hexagonal KCaCO3F [P-6m2], +1% biaxial strain in the (0001) plane; DFT-PBE (remark: doubtful); orientationally averaged effective hole mass (harmonic average) 1.652 m_e